We ran r2SCAN+rVV10 with HSE06 band edges on a sulfur monovacancy in rhombohedral CdInPS in R3m (at the defect's most favorable μ limit) and found that its E_f(q = +2, EF = E_VBM) is 0.30 eV, its E_f(q = 0, EF = E_VBM) is 1.41 eV, its E_f(q = -1, EF = E_VBM) is 3.21 eV and its E_f(q = -2, EF = E_VBM) is 5.03 eV.
When CmHBr2 in P63/mmc is calculated with HSE06, the theoretical band gap Eg is 4.5 eV.
We ran r2SCAN on LiMgPtAl in F-43m and found that its cell volume per atom is 15 Å3/atom.
When tetragonal magnesium nickel silicide MgNi2Si2 in I4/mmm is calculated with PET-OMat-S (machine-learned potential), the elastic stiffness constant C44 is 14.03 GPa, the ν_VRH is 0.411, the aggregate compressional wave velocity VP is 5.751 km s⁻¹, the transverse acoustic velocity vT in polycrystalline form is 2.238 km s⁻¹ and the Debye temperature from elastic constants is 312.1 K.
We ran r2SCAN+rVV10 on the (10-1) surface of InGaS3 in Cc and found that its surface energy σ is 0.6 J/m².
When Y16Mo15O48Se in P-1 is calculated with r2SCAN+U, the calculated density is 6.19 g/cm³ and the signed distance to the hull of all other phases (positive above) is 70 meV per atom.
We ran LDA on oxygen-site phosphorus (site 3 of 6) in monoclinic Bi2S3O12 in C2/c (1 in every 24 substituted) and found that its theoretical energy gap between occupied and unoccupied states is 0.928 eV.
When HfZr2TaN4 in P3m1 is calculated with PET-OMat-S (machine-learned potential), the elastic stiffness constant C44 is 117.5 GPa, the ν_VRH is 0.265, the aggregate compressional wave velocity VP is 6.538 km s⁻¹, the transverse acoustic velocity vT in polycrystalline form is 3.696 km s⁻¹ and the Debye temperature from elastic constants is 540.5 K.
When rhombohedral Zr2Co3Al intermetallic in R-3m is calculated with vdW-DF-cx, the DOS near EF (about ±0.4 eV) is 1.025 states/eV per atom.
When melt-quenched amorphous cobalt-zirconium (87 at.% Co and 13 at.% Zr) is calculated with r2SCAN (remark: a learned potential made the glass; some cells are partly ordered), the mass density (ρ) is 8.50 g/cm³.
When orthorhombic MgCu5Au6 intermetallic in Immm is calculated with r2SCAN, the DOS at the Fermi level is 0.29 per eV per atom.
When rhombohedral rubidium cerium actinium oxide Rb4CeAc3O8 in R-3m is calculated with r2SCAN+U, the energy above hull (E_hull) is 7 meV per atom and the calculated density is 6.43 g/cm³.
We ran r2SCAN on trigonal PtCuZn intermetallic in P3m1 and found that its hyperbolic window width is 0.00 eV and its ⟨ε2^inter⟩ (800–2500 nm) is 16.
When tetragonal BaCo4Sn6 intermetallic in I-42m is calculated with r2SCAN, the DOS at the Fermi level is 0.29 per eV per atom.
We ran r2SCAN on tetragonal barium titanium nitride BaTiN2 in P4/nmm and found that its frequency of the highest phonon mode is 820 cm-1, its highest Γ-point LO phonon wavenumber is 820 cm-1, its phonon band center is 326 cm-1, its θD (from mean phonon frequency) is 626 K, its max. phononic bandgap width is 49 cm-1 and its energy of zero-point lattice vibrations is 60.6 meV per atom.
When Ni(111) on ZrO2(210) (polar orthorhombic hafnia structure) is calculated with r2SCAN+rVV10 (remark: this method failed a lab check: a work of adhesion's change between two substrates), the ideal work of separation (W_sep) is 1.41 J/m², the Wad (capped at 2γ_metal) is 1.41 J/m² and the contact angle (CA) is 115 deg. Measurements on Ni on ZrO2 find a work of adhesion of 0.9 J/m² (liquid metal).
When orthorhombic Sc6Rh5Pd intermetallic in Immm is calculated with r2SCAN, the unscreened Drude plasma frequency ħω_p is 4.55 eV, the minimum principal-axis bare plasma energy ħω_p,min is 3.79 eV, the lowest plasmon energy ħω_pl is 10.92 eV, the −ε′/ε″ (633 nm) is 0.50, the solar absorptance of an opaque sample is 41 % and the T_vis of a 10 nm film is 47 %.
When PdSe2 on SnS2 is calculated with HSE06 with r2SCAN's spin-orbit shift, the theoretical energy gap of SnS2 is 2.46 eV and the theoretical energy gap of PdSe2 is 2.25 eV.
When rhombohedral Ti3Nb3Ir2 intermetallic in R32 is calculated with r2SCAN (remark: doubtful: the average over energy may be far from the value at the Fermi level itself, and can even change the other way), the DOS near EF (about ±0.2 eV) is 0.702 states/eV per atom.
When ScZr2Rh4Zn in R-3m is calculated with r2SCAN, the cell volume per atom is 16 Å3/atom.
When a cubic BaSnO3(100)/hexagonal MoSe2(0001) stack is calculated with r2SCAN+rVV10, the separation work is 0.537 J/m², the minimum interfacial distance is 2.96 Å and the interface dipole is 0.493 eV.
When monoclinic NaHClBr in Cm (+1.5% (100) biaxial strain) is calculated with PBEsol, the softest optical mode frequency at q = 0 (negative if unstable) is 71.34 cm-1, the average high-frequency dielectric constant is 2.578 and the zero-frequency electronic refractive index (directional average) is 1.606.
When rock-salt strontia in Fm-3m is calculated with DD-PBE0, the theoretical direct band gap is 5.677 eV. In the lab, it shows a smallest direct gap of 5.79 eV (NaCl type, single crystal, 2 K, direct gap at X point).
We ran r2SCAN+SOC on holes in Ag6TeO6 in R-3 (remark: The undoped crystal's own electrons and holes change the coefficient by 10 μV/K or more up to 10¹⁹ per cm³ at 600 K and up to 10²⁰ at 900 K, and the second set's often at heavier doping and lower temperature too. Those values, of which some even have their sign reversed, hang on the gap, and on giving electrons and holes the same relaxation time. r2SCAN usually makes a gap too narrow. HSE06 gives these bands a gap of 1.20 eV) and found that its Seebeck coefficient (1e+18 cm⁻³ doping, 900 K) is -154 μV K⁻¹, its Seebeck coefficient (1e+19 cm⁻³ doping, 900 K) is -117 μV K⁻¹, its Seebeck coefficient (1e+20 cm⁻³ doping, 900 K) is 237 μV K⁻¹ and its Seebeck coefficient (1e+21 cm⁻³ doping, 900 K) is 207 μV K⁻¹.